## ZnGaPS in R3m, electrons
HSE06 + SOC results
highest power factor over relaxation time (300 K): 11 ×10¹⁰ W/(m K² s)
highest power factor over relaxation time (600 K): 43 ×10¹⁰ W/(m K² s)
highest power factor over relaxation time (900 K): 92 ×10¹⁰ W/(m K² s)

## n = 2 Ruddlesden–Popper Ba3Hf2S7, holes
r²SCAN + SOC results
remark: The undoped crystal's own electrons and holes change the coefficient by 10 μV/K or more up to 10¹⁸ per cm³ at 900 K, and the second set's often at heavier doping and lower temperature too. Those values hang on the gap, and on giving electrons and holes the same relaxation time. r2SCAN usually makes a gap too narrow. HSE06 gives these bands a gap of 1.49 eV
highest power factor over relaxation time (with a coefficient of at least 100 microvolt per K, 300 K): 8.9 ×10¹⁰ W/(m K² s)

## La2O2Se in P-3m1, holes
r²SCAN + SOC results
highest power factor over relaxation time (300 K): 5.4 ×10¹⁰ W/(m K² s)
highest power factor over relaxation time (600 K): 14 ×10¹⁰ W/(m K² s)
highest power factor over relaxation time (900 K): 27 ×10¹⁰ W/(m K² s)

## Ba2MgMoO6 (barium magnesium molybdenum oxide) in Fm-3m, holes
r²SCAN + SOC results
highest power factor over relaxation time (300 K): 36 ×10¹⁰ W/(m K² s)
highest power factor over relaxation time (600 K): 62 ×10¹⁰ W/(m K² s)
highest power factor over relaxation time (900 K): 73 ×10¹⁰ W/(m K² s)

## Y3In3HfSe8 (yttrium indium hafnium selenide) in R-3m, holes
r²SCAN + SOC results
remark: The undoped crystal's own electrons and holes change the coefficient by 10 μV/K or more up to 10¹⁸ per cm³ at 600 K and up to 10¹⁹ at 900 K, and the second set's often at heavier doping and lower temperature too. Those values hang on the gap, and on giving electrons and holes the same relaxation time. r2SCAN usually makes a gap too narrow. HSE06 gives these bands a gap of 0.60 eV
highest power factor over relaxation time (300 K): 2.5 ×10¹⁰ W/(m K² s)
highest power factor over relaxation time (600 K): 6.6 ×10¹⁰ W/(m K² s)
highest power factor over relaxation time (900 K): 12 ×10¹⁰ W/(m K² s)

## Li2ZnGeS4 in Pc, holes
r²SCAN + SOC results
highest power factor over relaxation time (with a coefficient of at least 100 microvolt per K, 300 K): 10 ×10¹⁰ W/(m K² s)

## SrAl2Sb2 in R-3m, electrons
HSE06 + SOC results
highest power factor over relaxation time (300 K): 15 ×10¹⁰ W/(m K² s)
highest power factor over relaxation time (600 K): 40 ×10¹⁰ W/(m K² s)
highest power factor over relaxation time (900 K): 67 ×10¹⁰ W/(m K² s)

## thallium indium disulfide (TlInS2) in R-3m, mobile electrons
r²SCAN + SOC results
remark: The undoped crystal's own electrons and holes change the coefficient by 10 μV/K or more up to 10¹⁸ per cm³ at 900 K, and the second set's often at heavier doping and lower temperature too. Those values hang on the gap, and on giving electrons and holes the same relaxation time. r2SCAN usually makes a gap too narrow. HSE06 gives these bands a gap of 1.21 eV
highest power factor over relaxation time (300 K): 14 ×10¹⁰ W/(m K² s)
highest power factor over relaxation time (600 K): 38 ×10¹⁰ W/(m K² s)
highest power factor over relaxation time (900 K): 61 ×10¹⁰ W/(m K² s)

## C8H4N4O2Pb in C2221, electrons
r²SCAN + SOC results
remark: The electrons are so heavy that they may hop rather than move in bands, which the calculation assumes
highest power factor over relaxation time (300 K): 3.4 ×10¹⁰ W/(m K² s)
highest power factor over relaxation time (600 K): 3.0 ×10¹⁰ W/(m K² s)
highest power factor over relaxation time (900 K): 2.7 ×10¹⁰ W/(m K² s)

## silver thioarsenate (Ag3AsS4) in P-43n, mobile electrons
r²SCAN + SOC results
remark: The undoped crystal's own electrons and holes change the coefficient by 10 μV/K or more up to 10¹⁸ per cm³ at 900 K, and the second set's often at heavier doping and lower temperature too. Those values hang on the gap, and on giving electrons and holes the same relaxation time. r2SCAN usually makes a gap too narrow. HSE06 gives these bands a gap of 1.38 eV
highest power factor over relaxation time (300 K): 6.5 ×10¹⁰ W/(m K² s)
highest power factor over relaxation time (600 K): 21 ×10¹⁰ W/(m K² s)
highest power factor over relaxation time (900 K): 30 ×10¹⁰ W/(m K² s)

## beta-Na2S2 in P63/mmc, holes
HSE06 + SOC results
highest power factor over relaxation time (300 K): 19 ×10¹⁰ W/(m K² s)
highest power factor over relaxation time (600 K): 46 ×10¹⁰ W/(m K² s)
highest power factor over relaxation time (900 K): 63 ×10¹⁰ W/(m K² s)

## As1 Cu1 Ga2 S2 in I-4m2, holes
HSE06 + SOC results
highest power factor over relaxation time (300 K): 13 ×10¹⁰ W/(m K² s)
highest power factor over relaxation time (600 K): 37 ×10¹⁰ W/(m K² s)
highest power factor over relaxation time (900 K): 59 ×10¹⁰ W/(m K² s)